{"compound": "Ru2Ir3", "space_group": "C2/c, no. 15", "method": "r²SCAN", "real part of the dielectric function at 633 nm": 1.3, "ε_2 at 633 nm": 36}
{"compound": "C20H24CoN14O4", "space_group": "P-1", "method": "r²SCAN+rVV10", "V_zz at the Co nucleus [×10²¹ V/m²]": -13.1, "cobalt electric field gradient (EFG) asymmetry parameter": 0.77, "abs(C_Q) for Co [MHz]": 133, "max. NQR freq. (Co) [MHz]": 26.7}
{"compound": "C12H10Li2N4O10", "space_group": "P21/m, no. 11", "method": "r²SCAN+rVV10", "C 2p PDOS per atom integrated over occupied states": 2.4, "barycentre of the filled part of the C 2p band referenced to the valence band edge E_v [eV]": -5.62, "O 2p PDOS per atom integrated over occupied states": 4.8, "barycentre of the filled part of the O 2p band referenced to the valence band edge E_v [eV]": -3.40, "N 2p PDOS per atom integrated over occupied states": 3.5, "barycentre of the filled part of the N 2p band referenced to the valence band edge E_v [eV]": -3.69}
{"compound": "Ba2GeTe2S2", "space_group": "P21/m, no. 11", "system": "(10-4)-oriented surface, terminated by Ba0.5Te0.5 (out of Ba2GeTe2S2), with a half-occupied layer of Ba2GeTe2S2, Ba1.5GeTe1.5S2 (out of Ba2GeTe2S2) and Ba2GeTe2S2 beneath", "method": "r²SCAN+rVV10", "isotropic surface stress f (tensile positive) [N/m]": 0.2}
{"compound": "Bi2Cu2HfO4S2", "space_group": "I4/mmm, no. 139", "method": "r²SCAN", "V_zz at the Bi nucleus [×10²¹ V/m²]": -11.8, "bismuth electric field gradient (EFG) asymmetry parameter": 0.00, "abs(C_Q) for Bi [MHz]": 120, "max. NQR freq. (Bi) [MHz]": 20.0, "V_zz at the Cu nucleus [×10²¹ V/m²]": -0.93, "copper electric field gradient (EFG) asymmetry parameter": 0.00}
{"compound": "RbAuO", "space_group": "I4/mmm, no. 139", "method": "r²SCAN", "frequency of the strongest IR mode [cm-1]": 529, "band strength A of the most intense IR absorption [km/mol]": 402, "ΣI_IR [km/mol]": 566, "ω_LO,max [cm-1]": 565}
{"compound": "Ca2Ni3GaSi4", "space_group": "P-4m2", "method": "r²SCAN", "⟨q_Bader⟩(Ca) [e]": 1.36, "⟨q_Bader⟩(Ni) [e]": -0.73, "⟨q_Bader⟩(Ga) [e]": 0.05, "⟨q_Bader⟩(Si) [e]": -0.14}
{"compound": "MgSr", "space_group": "Pm-3m, no. 221", "method": "MS-B86bl", "ΔH_f [eV/atom]": -0.03}